DFT results

At the MACE-MPA-0 (machine-learned potential) level, Ag1 Cd2 Ga1 Se4 in I-42m shows a single-crystal elastic constant C44 of 19.69 GPa, a ν (Hill average) of 0.353, a longitudinal wave velocity of the polycrystalline aggregate of 3.366 km s⁻¹, a transverse acoustic velocity vT in polycrystalline form of 1.606 km s⁻¹ and a θD^el of 177.1 K.